Formula, Space group, Case, Functional, Remark, Result
amorphous In2O3, -, "interstitial Ni, mean over sites", HSE06, this method failed its lab check; a learned potential made the glass; only 2 of 6 sites gave a value, effective correlation energy U (charge +3) 1.16 eV
melt-quenched amorphous (Ta2O5)0.55(GeO2)0.078(TeO2)0.372, -, -, r2SCAN with HSE06's shift, a learned potential made the glass, calculated Tauc gap 4.332 eV; refractive index at 633 nm 2.088
LaNiRhAs2, No. 129, -, HSE06, -, calculated band gap 0.00 eV
KCdCl3, Pnma, "(100) surface, ending in Cl over K", r2SCAN+rVV10, -, filled surface states above valence top 0.66 eV; tensile surface stress averaged over directions 0.2 N/m
monoclinic ZrO2, P21/c, Si on Zr's site, PBE0, some electrons of Si_Zr(-2) may be the host's own, transition level above valence band (-1/-2) 5.23 eV
HfZrCTe, No. 164, -, r²SCAN, -, states at Fermi level with spin-orbit coupling 0.20 per eV per atom
AuGaTe2, No. 122, -, HSE06, -, volume 29.9 Å³ per atom
antiperovskite Sc3AlN, -, -, r²SCAN, -, "phonon-limited resistivity at 300 K along the best direction in r2SCAN, with any correction for spin-orbit coupling 22.53 μΩ cm"